Computed values

We ran DFT-r2SCAN on KLiSeO<sub>3</sub>·2H<sub>2</sub>O [P1] and found that its E<sub>hull</sub> is 7 meV per atom, its cohesive energy of the solid is 3.72 eV atom⁻¹ and its calculated density is 2.39 g/cm³.
When CdLiSBr [P3m1] is calculated with r2SCAN+rVV10, the E<sub>hull</sub> is 54 meV per atom, the cohesive energy of the solid is 3.08 eV atom⁻¹ and the calculated density is 3.84 g/cm³.
We ran r2SCAN+U on CrLaGeO<sub>5</sub> [Pbam] and found that its E<sub>hull</sub> is 0.0 meV per atom and its calculated density is 5.96 g/cm³.
When Ba3SrMo2O9 [P-3m1] is calculated with r2SCAN+U, the E<sub>hull</sub> is 35 meV per atom and the calculated density is 6.05 g/cm³.